Calculated properties

Crystal  Symmetry  Case  Method  Remark  Work function [eV]
Se6VZr2  -  Sb_Se in a sheet, 1 in every 24 substituted  DFT (r2SCAN)  doubtful  5.55
L10 VIr  P4/mmm  (001) surface, ending in Ir over V  DFT (r2SCAN)  -  4.72
MnAl2CrN4  I-4  (110) surface  DFT (r2SCAN)  -  4.01
AgMgPdZr  F-43m  (110) facet, 13.9 Å slab  DFT-LDA  -  4.10
cubic Mn7O12Sr  -  (100) facet, 3 O (out of 4 O) termination above 4 Mn  DFT (r2SCAN)  -  5.07
AlB2W2  P4/mbm  (110) facet  DFT (r2SCAN)  -  4.26
Cu2Sc2Zn3  C2/m  (001) facet, Sc termination above Cu  DFT (r2SCAN)  -  3.31
Pd3Bi  Pmma  (010) surface, ending in half a plane of PdBi over 2 Pd  DFT (r2SCAN)  -  4.37
BiSc3Te2  R-3m  (01-18) facet  DFT (r2SCAN)  -  3.39
V5Ge  Cmmm  (110) surface, ending in V over V, V, V and V  DFT (r2SCAN)  -  3.92
Ga2IrNi  Fm-3m  (111) facet, spin polarization neglected  r2SCAN+rVV10  -  4.56
AgPdSc4Zn2  R-3m  (10-11) facet, Sc termination above Zn, Sc and Pd  DFT (r2SCAN)  -  3.35